Simulation summary

1. ordered Ge0.4Sn0.6S1.2Se0.8 in P3m1, #156: vdW-DF2 cell volume 388.0 Å³, number of atoms in the cell 15
2. Fr2Sb2Si in Ibam, #72: r2SCAN+rVV10 cell volume V 873.2 Å³, number of atoms in the cell 20, volume per atom 43.66 Å³
3. RaSe3Sr2 in P-3m1, #164: r2SCAN+D3(BJ)-ATM volume of the conventional unit cell 199.8 Å³, number of atoms in the cell 6
4. F7TaZn in Imma, #74: r²SCAN volume of the conventional unit cell 590.0 Å³, number of formula units Z 4
5. Ba3YN3 in R3m: r²SCAN conventional cell volume (hexagonal axes, 21 atoms) 513.9 Å³, volume per atom 24.47 Å³
6. tetragonal double perovskite GaO6SbSr2: rev-vdW-DF2 volume of the conventional unit cell 248.6 Å³, number of atoms in the cell 20
7. Mg3O2Se in P-3m1, #164: WC cell volume (Z = 1) 76.69 Å³, volume per atom 12.78 Å³
8. HfTiAs in I4/mmm: SCAN+rVV10 unit cell volume (12 atoms) 202.9 Å³